## Co3Ni (Pm-3m, No. 221)
r2SCAN meta-GGA results
d ln μ/d ln V of the magnetic moment μ: 0.54
bulk modulus under hydrostatic loading: 214 GPa

## CaY5Mg6 (Immm, No. 71)
r2SCAN meta-GGA results
d ln μ/d ln V of the magnetic moment μ: 0.36
bulk modulus under hydrostatic loading: 41.1 GPa

## La6PdTe2 (P-62m, No. 189)
r²SCAN+rVV10 results
d ln μ/d ln V of the magnetic moment μ: 3.07
bulk modulus under hydrostatic loading: 49.1 GPa

## Ba2GaGe (P21/m, No. 11)
r2SCAN meta-GGA results
d ln μ/d ln V of the magnetic moment μ: 0.20
bulk modulus under hydrostatic loading: 27.8 GPa

## WMnP (Pnma, No. 62)
r2SCAN meta-GGA results
d ln μ/d ln V of the magnetic moment μ: 2.49
bulk modulus under hydrostatic loading: 220 GPa

## Y7Ni2Te2 (Imm2, No. 44)
r2SCAN meta-GGA results
d ln μ/d ln V of the magnetic moment μ: 1.32
bulk modulus under hydrostatic loading: 61.5 GPa

## LaY2Mg5 (I4/mmm)
r2SCAN meta-GGA results
d ln μ/d ln V of the magnetic moment μ: 2.19
bulk modulus under hydrostatic loading: 40.0 GPa

## MnNiSb4 (P2/m, No. 10)
r2SCAN meta-GGA results
d ln μ/d ln V of the magnetic moment μ: 1.41
bulk modulus under hydrostatic loading: 63.9 GPa

## full-Heusler Co2ZrGa
r2SCAN meta-GGA results
d ln μ/d ln V of the magnetic moment μ: 1.67
bulk modulus under hydrostatic loading: 152 GPa

## VIr5Al4 (P4/mmm, No. 123)
r2SCAN meta-GGA results
d ln μ/d ln V of the magnetic moment μ: 3.71
bulk modulus under hydrostatic loading: 251 GPa

## BaMnNiP2 (I-4m2, No. 119)
r2SCAN meta-GGA results
d ln μ/d ln V of the magnetic moment μ: 0.94
bulk modulus under hydrostatic loading: 67.7 GPa

## La2Fe2O7 (Fd-3m)
r²SCAN+U results
d ln μ/d ln V of the magnetic moment μ: 0.31
bulk modulus under hydrostatic loading: 165 GPa

## BaCuF6 (R-3m, No. 166)
r2SCAN meta-GGA results
d ln μ/d ln V of the magnetic moment μ: 0.02
bulk modulus under hydrostatic loading: 52.4 GPa

## MgNiTi(PO4)3 (R3c, No. 161)
r²SCAN+U results
d ln μ/d ln V of the magnetic moment μ: 1.97
bulk modulus under hydrostatic loading: 126 GPa

## Sc9ZrIn2 (P4/mmm)
r2SCAN meta-GGA results
d ln μ/d ln V of the magnetic moment μ: 1.05
bulk modulus under hydrostatic loading: 64.2 GPa

## MgFe3Rh4 (R-3m)
r2SCAN meta-GGA results
d ln μ/d ln V of the magnetic moment μ: 0.28
bulk modulus under hydrostatic loading: 190 GPa

## SrMnN3 (Cmcm, No. 63)
r2SCAN meta-GGA results
d ln μ/d ln V of the magnetic moment μ: 2.31
bulk modulus under hydrostatic loading: 91.6 GPa

## Sc2AgC (R-3m, No. 166)
r2SCAN meta-GGA results
d ln μ/d ln V of the magnetic moment μ: 1.43
bulk modulus under hydrostatic loading: 85.8 GPa

## VMnRuAl (F-43m, No. 216)
r2SCAN meta-GGA results
d ln μ/d ln V of the magnetic moment μ: 4.36
bulk modulus under hydrostatic loading: 161 GPa

## ZrMnB4 (Pbam, No. 55)
r2SCAN meta-GGA results
d ln μ/d ln V of the magnetic moment μ: 3.65
bulk modulus under hydrostatic loading: 225 GPa

## Ba5Sr4In4 (I4/m)
r2SCAN meta-GGA results
d ln μ/d ln V of the magnetic moment μ: 1.62
bulk modulus under hydrostatic loading: 18.4 GPa

## Co2NiPd (P4/nmm, No. 129)
r2SCAN meta-GGA results
d ln μ/d ln V of the magnetic moment μ: 0.47
bulk modulus under hydrostatic loading: 199 GPa

## MnPt6Sb (P4/mmm)
r2SCAN meta-GGA results
d ln μ/d ln V of the magnetic moment μ: 0.39
bulk modulus under hydrostatic loading: 218 GPa

## YAg2F6 (Immm, No. 71)
r2SCAN meta-GGA results
d ln μ/d ln V of the magnetic moment μ: 0.11
bulk modulus under hydrostatic loading: 87.7 GPa

## Y10Ga3Sb3 (P-62m, No. 189)
r2SCAN meta-GGA results
d ln μ/d ln V of the magnetic moment μ: 3.85
bulk modulus under hydrostatic loading: 65.5 GPa

## La2CoIr4P3 (P-4m2, No. 115)
r2SCAN meta-GGA results
d ln μ/d ln V of the magnetic moment μ: 0.30
bulk modulus under hydrostatic loading: 187 GPa

## La2Y4Sn3O2 (I4/mmm, No. 139)
r2SCAN meta-GGA results
d ln μ/d ln V of the magnetic moment μ: -0.39
bulk modulus under hydrostatic loading: 73.8 GPa

## Zr2VMnGe2 (P-4m2, No. 115)
r2SCAN meta-GGA results
d ln μ/d ln V of the magnetic moment μ: 1.39
bulk modulus under hydrostatic loading: 125 GPa

## Pt2MnSi (Cmcm, No. 63)
r2SCAN meta-GGA results
d ln μ/d ln V of the magnetic moment μ: 0.28
bulk modulus under hydrostatic loading: 180 GPa

## Fe2RhPt6 (C2/m, No. 12)
r2SCAN meta-GGA results
d ln μ/d ln V of the magnetic moment μ: 0.73
bulk modulus under hydrostatic loading: 241 GPa

## Y2FeCu (Amm2)
r2SCAN meta-GGA results
d ln μ/d ln V of the magnetic moment μ: 0.75
bulk modulus under hydrostatic loading: 66.0 GPa

## Zr6MnAu (I4/mmm, No. 139)
r2SCAN meta-GGA results
d ln μ/d ln V of the magnetic moment μ: 1.16
bulk modulus under hydrostatic loading: 98.5 GPa